Simulation summary

With r²SCAN shifted to the HSE06 gap, we obtain for orthorhombic CaPbTi2O6 (Amm2, #38) an optical absorption edge at 1 μm⁻¹ (direct transitions only) of 4.07 eV, a calculated onset energy in excess of the band gap Eg of 0.36 eV, an optical absorption edge at 10 μm⁻¹ (direct transitions only) of 4.55 eV, an α_dir(589 nm) of 0.00 per μm and a maximum theoretical PV efficiency for a 0.5-micrometer-thick absorber (direct absorption only) of 0.1 %.

Calculations on a vacant Mg site in rhombohedral BaMg(CO3)2 (R-3, #148) with r²SCAN with HSE06 band edges yield a ZPL of the conduction-band-to-defect transition (initial charge state -1) of 4.30 eV, a Franck–Condon shift for electron capture at charge -1 of 1.53 eV, a mean phonon energy ħω for electron capture at q = -1 of 91 meV, a classical activation energy for non-radiative electron capture by a centre of charge -1 of 1.25 eV, a luminescence peak if a centre of charge -1 captures an electron radiatively of 2.77 eV and a free-to-bound emission linewidth at 300 K (electron capture in charge state -1) of 0.91 eV.

Calculations on orthorhombic Tm6RuZn5 (Cmmm, #65) with DFT-r2SCAN yield a calculated density of 9.63 g/cm3, an energy relative to the most stable decomposition products of -15 meV/atom and a DOS(EF) of 0.53 per eV per atom.

Calculations on TiVTe4 (C2/m) with r²SCAN+rVV10 yield an unsigned quadrupole coupling constant (QCC) of V of 4.17 MHz and a highest-frequency V NQR line of 0.838 MHz.

With r²SCAN+rVV10 with HSE06 band edges, we obtain for the cubic zinc sulfide (110)/rhombohedral magnesium titanate (01-12) interface a VBO (ZnS − MgTiO3) of 2.01 eV and a CBO (ZnS − MgTiO3) of 0.147 eV.

Calculations on orthorhombic Y2RuPtAl4 (Amm2, #38) with DFT-r2SCAN yield a calculated bandgap energy of 0.00 eV.

Calculations on the (110) surface of Ba2(O2)F2 (C2/m) (ending in BaF over O, from the bulk band edges) with DFT-HSE06 yield an E_vac − E_CBM of -1.23 eV.

Calculations on BaCa2MnPHF4 (R-3m) with DFT-HSE06 yield a calculated bandgap energy of 1.55 eV.

With r²SCAN+U+rVV10, we obtain for triclinic WCl4 (P-1, #2) (calculated at 300 K) a CV/V of 1.55 MJ/(m³ K).

Calculations on the (11-20) surface of SrIrZn2 (R-3m) (10.7 Å film) with r²SCAN+rVV10 (remark: doubtful: it includes the strain energy of another functional's geometry) yield a surface energy per unit area of 1.32 J m⁻².

Calculations on orthorhombic Nd4ZnTe3 (Cmmm, #65) with r²SCAN+rVV10 yield a plasma frequency anisotropy ωp,mid/ωp,max along the principal axes of 0.81 and a solar absorptance of a flat surface of 55 %.

With HSE12s, we obtain for orthorhombic CoRhAg14 (Cmmm, #65) a D(E) averaged from about 0.4 eV below to about 0.4 eV above EF of 0.272 states/eV per atom, a spin polarization around the Fermi energy of -1.79 % and a largest local magnetic moment (spin contribution) of 2.052 μB.